Calculated properties

Compound; Space group; Functional; Total spin moment per formula unit [μB]
CuPtS2; P-4m2; r2SCAN+rVV10; 0.00